Formula, Space group, Functional, "Product λ⟨ω²⟩ of EPC constant and mean square phonon frequency in r2SCAN, with any SOC correction [meV²]", "ω_log (r2SCAN, with any SOC correction) [meV]"
TiGeSi, "C2/c, monoclinic", r2SCAN, 261, 24.8